| compound | symmetry | theory | result |
|---|---|---|---|
| CdPb2Sn2Te5 | R-3m, no. 166 | r2SCAN+rVV10 | unit cell volume (hexagonal axes, 30 atoms) 954.6 Å³ |
| Zr2SnPtS8 | C2/m | PBE | unit cell volume (24 atoms) 558.1 Å³ |
| AlGa5Y | P4/mmm, no. 123 | r2SCAN | unit cell volume 134.3 Å³; number of atoms in the cell 7 |
| Hg3K3Rb3SeTe2 | Imm2, no. 44 | PBEsol | unit cell volume 831.0 Å³; number of formula units Z 2 |
| rocksalt lead(II) telluride | - | LDA | unit cell volume 260.7 Å³; number of formula units Z 4; volume per atom 32.58 Å³ |
| Br3Hg | C2, no. 5 | PBEsol | unit cell volume 569.7 Å³; number of formula units Z 4 |
| EuSe2 (europium diselenide) | Immm, no. 71 | PBEsol | unit cell volume 308.3 Å³; number of formula units Z 4 |
| Al3Ca | R-3m, no. 166 | r2SCAN | unit cell volume (hexagonal axes, 36 atoms) 731.2 Å³ |
| Al4Cu2IrNi | Cmmm, no. 65 | SevenNet-0 (machine-learned potential) | unit cell volume 211.0 Å³; number of atoms in the cell 16; volume per atom 13.19 Å³ |
| polydymite (trinickel tetrasulfide) | - | r2SCAN+rVV10 | unit cell volume 825.4 Å³; number of atoms in the cell 56; volume per atom 14.74 Å³ |
| Ge2Hf4SbSi4Te | Amm2, no. 38 | r2SCAN | unit cell volume 446.4 Å³; number of formula units Z 2; volume per atom 18.60 Å³ |
| Cu2Pt | Immm, no. 71 | LDA | unit cell volume 74.44 Å³; number of atoms in the cell 6 |